DFT results

Q: What does r²SCAN give for SrMg₂Hg₆ (Immm, #71) ((001) biaxial strain, ε = +1.2%)?
A: The lattice constant a is 3.919 Å, the lattice constant b is 8.416 Å, the lattice constant c is 13.80 Å, the density is 9.774 g/cm³, the mean distance to the nearest neighbour is 2.932 Å and the shortest distance from Hg to its first shell of neighbours is 2.850 Å.

Q: What does r²SCAN give for BaSrAg₄S₄ (C2/m, #12)?
A: The formation energy is -1.07 eV per atom.

Task: estimate the r2SCAN+rVV10 result for the ML GeS/NbC(100) interface.
Answer: unrelaxed work of separation 0.866 J/m², spacing 2.85 Å, work function of the contact 3.71 eV and change of vacuum level on adding the sheet 0.0658 eV

Q: What does HSE06 give for Li₇NbO₆ (R3, #146)?
A: The calculated least direct gap is 5.61 eV.